Calculated properties

r2SCAN+rVV10 predicts that Al$_{0.73}$La$_{0.27}$O$_{0.644}$N$_{0.571}$ glass (remark: a learned potential made the glass) has a Born effective charge averaged over Al atoms of 2.56 e, a Born effective charge averaged over La atoms of 3.98 e, a Born effective charge averaged over N atoms of -2.60 e and a Born effective charge averaged over O atoms of -2.28 e.

r2SCAN+rVV10 predicts that a-(SiO$_2$)$_{0.901}$(Al$_2$O$_3$)$_{0.055}$(P$_2$O$_5$)$_{0.044}$ (remark: a learned potential made the glass) has a Born effective charge averaged over Al atoms of 2.66 e, a Born effective charge averaged over O atoms of -1.60 e, a Born effective charge averaged over P atoms of 3.47 e and a Born effective charge averaged over Si atoms of 3.23 e.

r2SCAN+rVV10 gives melt-quenched amorphous Al20.8Ti11.3Y5.7O62.3 (remark: a learned potential made the glass) a Born effective charge averaged over Al atoms of 2.96 e, a Born effective charge averaged over O atoms of -2.14 e, a Born effective charge averaged over Ti atoms of 4.38 e and a Born effective charge averaged over Y atoms of 3.87 e.

r2SCAN+rVV10 gives amorphous Si78Al22 oxynitride with 64% N (remark: a learned potential made the glass) a Born effective charge averaged over Al atoms of 2.79 e, a Born effective charge averaged over N atoms of -2.31 e, a Born effective charge averaged over O atoms of -1.95 e and a Born effective charge averaged over Si atoms of 3.23 e.

r2SCAN+rVV10 gives melt-quenched amorphous Hf13.7Zr10.5La7.6Mg4.3O64 (remark: a learned potential made the glass) a Born effective charge averaged over Hf atoms of 4.88 e, a Born effective charge averaged over La atoms of 4.23 e, a Born effective charge averaged over Mg atoms of 2.17 e, a Born effective charge averaged over O atoms of -2.50 e and a Born effective charge averaged over Zr atoms of 4.97 e.

r2SCAN+rVV10 predicts that melt-quenched amorphous Zr14.1Bi12Te9.2O64.7 (remark: a learned potential made the glass) has a Born effective charge averaged over Bi atoms of 4.07 e, a Born effective charge averaged over O atoms of -2.43 e, a Born effective charge averaged over Te atoms of 3.96 e and a Born effective charge averaged over Zr atoms of 5.09 e.

r2SCAN+rVV10 gives amorphous B53P26Si21 oxide (remark: a learned potential made the glass) a Born effective charge averaged over B atoms of 2.38 e, a Born effective charge averaged over O atoms of -1.55 e, a Born effective charge averaged over P atoms of 3.47 e and a Born effective charge averaged over Si atoms of 3.39 e.

r2SCAN+rVV10 predicts that amorphous Sn55Si28In17 oxide (remark: a learned potential made the glass) has a Born effective charge averaged over In atoms of 3.31 e, a Born effective charge averaged over O atoms of -1.92 e, a Born effective charge averaged over Si atoms of 3.40 e and a Born effective charge averaged over Sn atoms of 3.96 e.